{"formula": "orthorhombic Sr3GeO(100)/cubic Cu2O(110)", "xc": "r2SCAN+rVV10 with HSE06 band edges", "VBM of Sr3GeO relative to Cu2O [eV]": 1.78, "CBM of Sr3GeO relative to Cu2O [eV]": 0.486}